First-principles data

According to r²SCAN, AgRhPuO6 [C2/c] has an electrons per atom (filled shells, Ag 4d) of 9.5, a band centre from the Fermi level (filled shells, Ag 4d) of -2.95 eV, an electrons per atom (filled shells, Rh 4d) of 7.1, a band centre from the Fermi level (filled shells, Rh 4d) of -3.41 eV, an electrons per atom (filled shells, Pu 6d) of 1.5 and a band centre from the Fermi level (filled shells, Pu 6d) of -5.12 eV. At the r2SCAN+rVV10 level, LaPaTe4 [P2_1/m] shows an electrons per atom (filled shells, La 5d) of 2.0, an electrons per atom (filled shells, La 4f) of 0.2, a band centre from the Fermi level (filled shells, La 4f) of -2.13 eV, an electrons per atom (filled shells, Pa 6d) of 2.6, an electrons per atom (filled shells, Pa 5f) of 1.9 and a band centre from the Fermi level (filled shells, Pa 5f) of -1.06 eV. At the r²SCAN level, Y2AlSn2 [P4/mbm] shows an electrons per atom (filled shells, Sn 5p) of 2.9 and a band centre from the Fermi level (filled shells, Sn 5p) of -3.20 eV. According to r2SCAN+rVV10, Sr2PdAu3Sb4 [P-4m2] has an electrons per atom (filled shells, Sb 5p) of 3.8 and a band centre from the Fermi level (filled shells, Sb 5p) of -3.54 eV. At the r²SCAN level, Sc2Hf2O7 [C2/m] shows an electrons per atom (filled shells, Sc 3d) of 1.1, a band centre from the valence band top (filled shells, Sc 3d) of -2.15 eV, an electrons per atom (filled shells, Hf 5d) of 1.8, a band centre from the valence band top (filled shells, Hf 5d) of -2.49 eV, an electrons per atom (filled shells, O 2p) of 4.9 and a band centre from the valence band top (filled shells, O 2p) of -1.70 eV. According to r²SCAN, La6Zn2Al [Immm] has an electrons per atom (filled shells, Al 3p) of 2.1 and a band centre from the Fermi level (filled shells, Al 3p) of -1.33 eV. According to r²SCAN, La3Mg3Pt2In [P-62m] has an electrons per atom (filled shells, In 5s) of 1.4, a band centre from the Fermi level (filled shells, In 5s) of -5.94 eV, an electrons per atom (filled shells, In 5p) of 3.3 and a band centre from the Fermi level (filled shells, In 5p) of -1.90 eV. At the r²SCAN level, YV2Fe10 [Immm] shows an electrons per atom (filled shells, Y 4d) of 2.4, a band centre from the Fermi level (filled shells, Y 4d) of -2.40 eV, an electrons per atom (filled shells, V 3d) of 3.9, a band centre from the Fermi level (filled shells, V 3d) of -2.29 eV, an electrons per atom (filled shells, Fe 3d) of 6.8 and a band centre from the Fermi level (filled shells, Fe 3d) of -2.60 eV. At the r²SCAN level, Ba2MgIr2Ga [Ibam] shows an electrons per atom (filled shells, Ga 4p) of 2.2 and a band centre from the Fermi level (filled shells, Ga 4p) of -3.58 eV. At the r²SCAN level, CuCo3Sn2S8 [Imm2] shows an electrons per atom (filled shells, Sn 5p) of 2.0, an electrons per atom (filled shells, S 3p) of 4.6 and a band centre from the Fermi level (filled shells, S 3p) of -4.02 eV. According to r²SCAN, TeO3 [P6322] has an electrons per atom (filled shells, Te 5s) of 0.7, a band centre from the valence band top (filled shells, Te 5s) of -10.22 eV, an electrons per atom (filled shells, Te 5p) of 1.3, a band centre from the valence band top (filled shells, Te 5p) of -5.99 eV, an electrons per atom (filled shells, O 2p) of 5.0 and a band centre from the valence band top (filled shells, O 2p) of -2.38 eV. According to r2SCAN+rVV10, BaLa2Sb2 [P4/mbm] has an electrons per atom (filled shells, Ba 5p) of 5.9, a band centre from the Fermi level (filled shells, Ba 5p) of -13.94 eV, an electrons per atom (filled shells, La 5d) of 2.2, an electrons per atom (filled shells, La 4f) of 0.2, a band centre from the Fermi level (filled shells, La 4f) of -1.59 eV and an electrons per atom (filled shells, Sb 5s) of 1.6. At the r2SCAN+rVV10 level, BaBi2CuS4 [Cmcm] shows an electrons per atom (filled shells, Ba 5p) of 6.0, a band centre from the Fermi level (filled shells, Ba 5p) of -14.17 eV, an electrons per atom (filled shells, Bi 6s) of 2.0, a band centre from the Fermi level (filled shells, Bi 6s) of -11.49 eV, an electrons per atom (filled shells, Bi 6p) of 2.3 and an electrons per atom (filled shells, Cu 3d) of 9.8. At the r2SCAN+U+rVV10 level, CrSiF6·4H2O [P2_1/c] shows an electrons per atom (filled shells, O 2p) of 5.0, a band centre from the valence band top (filled shells, O 2p) of -6.90 eV, an electrons per atom (filled shells, F 2p) of 5.6 and a band centre from the valence band top (filled shells, F 2p) of -6.47 eV. According to r²SCAN, AgSbAsO6 [C2/c] has an electrons per atom (filled shells, As 4s) of 0.7, a band centre from the valence band top (filled shells, As 4s) of -10.07 eV, an electrons per atom (filled shells, As 4p) of 1.2, a band centre from the valence band top (filled shells, As 4p) of -5.94 eV, an electrons per atom (filled shells, O 2p) of 5.0 and a band centre from the valence band top (filled shells, O 2p) of -3.23 eV. According to r2SCAN+rVV10, Rb6AuBr2Cl3 [C2/m] has an electrons per atom (filled shells, Rb 4p) of 6.0, a band centre from the valence band top (filled shells, Rb 4p) of -9.73 eV, an electrons per atom (filled shells, Au 5d) of 10, a band centre from the valence band top (filled shells, Au 5d) of -1.06 eV, an electrons per atom (filled shells, Br 4p) of 5.8 and a band centre from the valence band top (filled shells, Br 4p) of -1.40 eV. At the r²SCAN level, MgZr3N4 [I4/mmm] shows an electrons per atom (filled shells, Zr 4d) of 2.4, a band centre from the Fermi level (filled shells, Zr 4d) of -4.30 eV, an electrons per atom (filled shells, N 2p) of 4.3 and a band centre from the Fermi level (filled shells, N 2p) of -4.65 eV. According to r²SCAN, V2CuGa [Pmmm] has an electrons per atom (filled shells, Ga 4p) of 2.6 and a band centre from the Fermi level (filled shells, Ga 4p) of -3.51 eV. At the r²SCAN level, La3Ir3Zn2 [Cmcm] shows an electrons per atom (filled shells, Zn 3d) of 9.9 and a band centre from the Fermi level (filled shells, Zn 3d) of -7.16 eV. According to r2SCAN+rVV10, KTlGeTe2S [C2/m] has an electrons per atom (filled shells, S 3p) of 4.6 and a band centre from the valence band top (filled shells, S 3p) of -3.15 eV. At the r2SCAN+rVV10 level, Sr2PaScBi4 [P2/m] shows an electrons per atom (filled shells, Pa 6d) of 2.9, an electrons per atom (filled shells, Pa 5f) of 1.6, a band centre from the valence band top (filled shells, Pa 5f) of -0.82 eV, an electrons per atom (filled shells, Sc 3d) of 1.6, a band centre from the valence band top (filled shells, Sc 3d) of -1.41 eV and an electrons per atom (filled shells, Bi 6s) of 1.7. At the r²SCAN level, Ta10Ga6N [P-31m] shows an electrons per atom (filled shells, N 2p) of 4.0 and a band centre from the Fermi level (filled shells, N 2p) of -6.10 eV. At the r²SCAN level, Ti6Mn5Ga [Immm] shows an electrons per atom (filled shells, Ga 4p) of 2.8 and a band centre from the Fermi level (filled shells, Ga 4p) of -2.74 eV. At the r2SCAN+rVV10 level, BaLaAgTeSe2 [Cmcm] shows an electrons per atom (filled shells, Ag 4d) of 9.8, a band centre from the valence band top (filled shells, Ag 4d) of -3.98 eV, an electrons per atom (filled shells, Ba 5p) of 6.0, a band centre from the valence band top (filled shells, Ba 5p) of -13.09 eV, an electrons per atom (filled shells, La 5d) of 1.9 and an electrons per atom (filled shells, La 4f) of 0.2. At the r²SCAN level, MgHf2Zr2 [C2/c] shows an electrons per atom (filled shells, Hf 5d) of 3.2, a band centre from the Fermi level (filled shells, Hf 5d) of -1.36 eV, an electrons per atom (filled shells, Zr 4d) of 3.2 and a band centre from the Fermi level (filled shells, Zr 4d) of -1.40 eV. According to r²SCAN, TcRu3 [P6_3/mmc] has an electrons per atom (filled shells, Tc 4d) of 5.9, a band centre from the Fermi level (filled shells, Tc 4d) of -3.06 eV, an electrons per atom (filled shells, Ru 4d) of 7.2 and a band centre from the Fermi level (filled shells, Ru 4d) of -3.12 eV. According to r²SCAN, CeNiRu2B2 [Cmmm] has an electrons per atom (filled shells, Ce 5d) of 2.3, a band centre from the Fermi level (filled shells, Ce 5d) of -2.92 eV, an electrons per atom (filled shells, Ce 4f) of 1.1, a band centre from the Fermi level (filled shells, Ce 4f) of -0.91 eV, an electrons per atom (filled shells, Ni 3d) of 8.7 and a band centre from the Fermi level (filled shells, Ni 3d) of -2.42 eV. According to r2SCAN+U, MnOF [Pm] has an electrons per atom (filled shells, Mn 3d) of 4.9, a band centre from the Fermi level (filled shells, Mn 3d) of -4.17 eV, an electrons per atom (filled shells, O 2p) of 5.0, a band centre from the Fermi level (filled shells, O 2p) of -3.82 eV, an electrons per atom (filled shells, F 2p) of 5.7 and a band centre from the Fermi level (filled shells, F 2p) of -5.61 eV. According to r²SCAN, V6Mn5Ge [Immm] has an electrons per atom (filled shells, Ge 4p) of 3.4 and a band centre from the Fermi level (filled shells, Ge 4p) of -3.67 eV. According to r²SCAN, NaErWMoO8 [I-4] has an electrons per atom (filled shells, O 2p) of 4.8 and a band centre from the valence band top (filled shells, O 2p) of -2.18 eV. According to r²SCAN, Pt8In2Sb [P4/mmm] has an electrons per atom (filled shells, Sb 5s) of 1.5, a band centre from the Fermi level (filled shells, Sb 5s) of -10.64 eV, an electrons per atom (filled shells, Sb 5p) of 3.3 and a band centre from the Fermi level (filled shells, Sb 5p) of -4.69 eV. At the r²SCAN level, Y3Ir2PdAl3 [P-62m] shows an electrons per atom (filled shells, Al 3p) of 2.2 and a band centre from the Fermi level (filled shells, Al 3p) of -2.92 eV.